Simulation summary

MnNi6In in P4/mmm by r²SCAN → plasma frequency 5.28 eV, rms Fermi velocity 4.85 ×10⁵ m/s, resistivity times mean free path 10.1 ×10⁻¹⁶ Ω m², lowest plasma frequency 5.17 eV, highest plasma frequency 5.33 eV, resistivity times mean free path along best axis 9.71 ×10⁻¹⁶ Ω m²
CuIrLa₂ in Amm2, orthorhombic by r²SCAN → plasma frequency 4.58 eV, rms Fermi velocity 4.85 ×10⁵ m/s, resistivity times mean free path 12.0 ×10⁻¹⁶ Ω m², lowest plasma frequency 3.89 eV, highest plasma frequency 5.23 eV, resistivity times mean free path along best axis 9.17 ×10⁻¹⁶ Ω m²
CuPt₃Sr₄ in Pmm2, orthorhombic by r²SCAN → plasma frequency 3.26 eV, rms Fermi velocity 6.28 ×10⁵ m/s, resistivity times mean free path 30.5 ×10⁻¹⁶ Ω m², lowest plasma frequency 2.51 eV, highest plasma frequency 3.89 eV, resistivity times mean free path along best axis 23.3 ×10⁻¹⁶ Ω m²
BaCdGe in P63/mmc by r²SCAN → plasma frequency 1.03 eV, rms Fermi velocity 3.66 ×10⁵ m/s, resistivity times mean free path 196 ×10⁻¹⁶ Ω m², lowest plasma frequency 0.58 eV, highest plasma frequency 1.20 eV, resistivity times mean free path along best axis 156 ×10⁻¹⁶ Ω m²
Pt₄RhCo₃ in Pmma, orthorhombic by r²SCAN → plasma frequency 4.32 eV, rms Fermi velocity 3.55 ×10⁵ m/s, resistivity times mean free path 11.2 ×10⁻¹⁶ Ω m², lowest plasma frequency 3.45 eV, highest plasma frequency 5.16 eV, resistivity times mean free path along best axis 8.22 ×10⁻¹⁶ Ω m²
ordered Mg₀.₂Zn₀.₈Ag in P4/mmm, tetragonal by r²SCAN → plasma frequency 8.41 eV, rms Fermi velocity 13.5 ×10⁵ m/s, resistivity times mean free path 9.63 ×10⁻¹⁶ Ω m², lowest plasma frequency 7.68 eV, highest plasma frequency 8.75 eV, resistivity times mean free path along best axis 8.86 ×10⁻¹⁶ Ω m²
Sn₂Ag₄Ba₃ in C2/m, monoclinic by r²SCAN → plasma frequency 2.19 eV, rms Fermi velocity 3.57 ×10⁵ m/s, resistivity times mean free path 40.8 ×10⁻¹⁶ Ω m², lowest plasma frequency 0.84 eV, highest plasma frequency 2.83 eV, resistivity times mean free path along best axis 25.6 ×10⁻¹⁶ Ω m²
SnPd₆SbTe in I4mm, tetragonal by r²SCAN → plasma frequency 3.57 eV, rms Fermi velocity 5.65 ×10⁵ m/s, resistivity times mean free path 22.5 ×10⁻¹⁶ Ω m², lowest plasma frequency 2.09 eV, highest plasma frequency 4.12 eV, resistivity times mean free path along best axis 17.2 ×10⁻¹⁶ Ω m²